Calculations on NbMoSb [P4/nmm, #129] with r2SCAN yield a unit cell volume of 121.1 Å³, a number of atoms in the cell of 6 and a volume per atom of 20.18 Å³. Calculations on NiPt3H2 [R-3m, #166] with r2SCAN yield a volume of the unit cell (hexagonal axes, Z = 3) of 183.8 Å³. Calculations on Sc3NiIn2 [P4/mmm, #123] with MACE-MPA-0 (machine-learned potential) yield a unit cell volume of 122.0 Å³ and a number of atoms in the cell of 6. With SevenNet-l3i5 (machine-learned potential), we obtain for CdAu2Ga [P6_3/mmc, #194] a volume of the conventional unit cell (8 atoms) of 157.0 Å³ and a volume per atom of 19.63 Å³. With SG4, we obtain for WAl8 [I4/mmm, #139] a conventional cell volume of 282.6 Å³ and a number of formula units Z of 2. With r2SCAN, we obtain for Ca3MgPd [Pm-3m] a unit cell volume of 172.4 Å³, a number of formula units Z of 1 and a volume per atom of 34.48 Å³. Calculations on Sc5ZnAl4 [P4/mmm, #123] with r2SCAN yield a unit cell volume of 190.4 Å³, a number of formula units Z of 1 and a volume per atom of 19.04 Å³. Calculations on SrCaS2 [R-3m, #166] with r2SCAN+rVV10 yield a cell volume (hexagonal axes) of 299.9 Å³, a number of formula units Z of 3 and a volume per atom of 24.99 Å³. With r2SCAN+rVV10, we obtain for KPb5ScO12 [Pnma, #62] a volume of the unit cell (76 atoms) of 1142 Å³. Calculations on HfSeH2 [R3m, #160] with HSE06 yield a unit cell volume (hexagonal axes, 12 atoms) of 141.0 Å³ and a volume per atom of 11.75 Å³. Calculations on tetrataenite (FeNi) with r2SCAN yield a unit cell volume (2 atoms) of 22.32 Å³. With PBEsol, we obtain for NaLi3S2 [Pn-3m, #224] a volume of the conventional unit cell of 209.6 Å³ and a number of formula units Z of 2. Calculations on AgMoO2(AsO4) [Pca2_1, #29] with r2SCANh yield a unit cell volume (72 atoms) of 987.1 Å³. With r2SCAN, we obtain for Cs2MoO2S2 [C2/c, #15] a unit-cell volume of 815.3 Å³ and a number of formula units Z of 4. Calculations on La2In3Si2 [C2/m, #12] with r2SCAN yield a volume of the conventional unit cell (Z = 2) of 348.5 Å³. With HSE06, we obtain for ScAgS2 [P-42_1m, #113] a unit cell volume of 155.0 Å³ and a number of atoms in the cell of 8. Calculations on MgWSe4 [P2/c, #13] with LDA yield a unit cell volume (Z = 2) of 269.5 Å³. Calculations on Hf3TiGe7TcF32 [Cm, #8] with optB88-vdW yield a cell volume of 1345 Å³ and a number of atoms in the cell of 88. Calculations on Ba3SeTe2 [Immm, #71] with r2SCAN yield a unit-cell volume (Z = 2) of 498.7 Å³. Calculations on Zr4NiPd3P4 [Fmm2, #42] with rev-vdW-DF2 yield a conventional cell volume (48 atoms) of 896.7 Å³. With PBEsol, we obtain for Ti4Al2CO [P-3m1] a volume of the conventional unit cell of 105.4 Å³, a number of formula units Z of 1 and a volume per atom of 13.18 Å³. Calculations on HfNiGeSi [Pm, #6] with PET-OMat-S (machine-learned potential) yield a volume of the conventional unit cell of 125.9 Å³ and a number of formula units Z of 2. With PBEsol, we obtain for CoNiRuSi6 [Imm2, #44] a volume of the conventional unit cell (18 atoms) of 240.6 Å³. Calculations on niobium trisulfide-I [P-1, #2] with r2SCAN+D4 yield a cell volume V of 309.9 Å³, a number of formula units Z of 4 and a volume per atom of 19.37 Å³.